| formula | symmetry | case | theory | remark | result |
|---|---|---|---|---|---|
| MgTa2Pt9 | P4/mmm | - | r²SCAN | - | energy above hull (E_hull) 16 meV per atom; cohesive energy (E_coh) 6.48 eV/atom; N(EF) 0.08 per eV per atom; γ_band 2.3 mJ/(mol K²); calculated density 19.1 g cm⁻³; spin-orbit-corrected formation energy per atom -0.730 eV/atom |
| CoGe2 | C2/m | - | PBEsol+DMFT | - | Sommerfeld coefficient 4.476 mJ/(mol K²) |
| Dy4B6O15 | #15 | - | r²SCAN | - | constant-volume heat capacity (Cv, 50 K) 50 J/(mol K); constant-volume heat capacity (Cv, 100 K) 130 J/(mol K); constant-volume heat capacity (Cv, 200 K) 262 J/(mol K); constant-volume heat capacity (Cv, 298 K) 365 J/(mol K); constant-volume heat capacity (Cv, 600 K) 522 J/(mol K); constant-volume heat capacity (Cv, 1000 K) 582 J/(mol K) |
| Sc2CuAgSn2 | P3m1 | - | r²SCAN | - | energy above hull (E_hull) 23 meV per atom; cohesive energy (E_coh) 4.09 eV/atom; N(EF) 0.16 per eV per atom; γ_band 2.22 mJ/(mol K²); calculated density 6.79 g cm⁻³; spin-orbit-corrected formation energy per atom -0.532 eV/atom |
| PuHgRb2O6 | #12 | - | r²SCAN | - | energy above hull (E_hull) 60 meV per atom; cohesive energy (E_coh) 3.97 eV/atom; N(EF) 0.60 per eV per atom; γ_band 14.2 mJ/(mol K²); calculated density 6.84 g cm⁻³; spin-orbit-corrected formation energy per atom -1.818 eV/atom |
| Al2Y13 | #2 | - | r²SCAN | - | energy above hull (E_hull) 103 meV per atom; cohesive energy (E_coh) 4.08 eV/atom; N(EF) 0.91 per eV per atom; γ_band 32.4 mJ/(mol K²); calculated density 4.33 g cm⁻³ |
| Ru5NbY2B2 | #127 | - | r²SCAN | - | energy above hull (E_hull) 0.0 meV per atom; cohesive energy (E_coh) 6.36 eV/atom; N(EF) 0.56 per eV per atom; γ_band 13.2 mJ/(mol K²); calculated density 9.18 g cm⁻³ |
| amorphous Bi70Nb14Ta9Ti7 oxide | - | - | r²SCAN+rVV10 | a learned potential made the glass | phonon entropy at 300 K 3.15 k_B per atom; energy of zero-point motion 56.5 meV per atom |
| ZnPd5Si | #123 | - | r²SCAN | - | energy above hull (E_hull) 45 meV per atom; cohesive energy (E_coh) 4.31 eV/atom; N(EF) 0.36 per eV per atom; γ_band 6.02 mJ/(mol K²); calculated density 9.98 g cm⁻³ |
| amorphous Zn69In31 oxide | - | - | r²SCAN+rVV10 | a learned potential made the glass | phonon entropy at 300 K 2.80 k_B per atom; energy of zero-point motion 57.7 meV per atom |
| Mn2MoB4 | #71 | - | r²SCAN | - | energy above hull (E_hull) 12 meV per atom; cohesive energy (E_coh) 5.71 eV/atom; N(EF) 0.32 per eV per atom; γ_band 5.25 mJ/(mol K²); calculated density 6.92 g cm⁻³ |
| BiCuO3(100) | #62 | 6.6 Å film | PBEsol+DMFT | - | Sommerfeld coefficient 12.185 mJ/(mol K²) |
| NbB4 | #194 | - | PBEsol+DMFT | - | Sommerfeld coefficient 3.950 mJ/(mol K²) |
| huntite-type dysprosium aluminoborate (DyAl3(BO3)4) | - | - | r²SCAN | - | constant-volume heat capacity (Cv, 50 K) 22 J/(mol K); constant-volume heat capacity (Cv, 100 K) 80 J/(mol K); constant-volume heat capacity (Cv, 200 K) 206 J/(mol K); constant-volume heat capacity (Cv, 298 K) 290 J/(mol K); constant-volume heat capacity (Cv, 600 K) 412 J/(mol K); constant-volume heat capacity (Cv, 1000 K) 462 J/(mol K) |
| Au5Sn co-doped with Zn (10 of 20 Au sites) and Al (1 of 4 Sn sites) | - | - | r²SCAN | it fails the test of stability | excess volume relative to the pure elements 2.95 %; formation enthalpy -0.159 eV/atom; energy relative to competing phases 0.062 eV/atom |
| HfCo2Au | P4/mmm | - | PBEsol+DMFT | - | Sommerfeld coefficient 25.516 mJ/(mol K²) |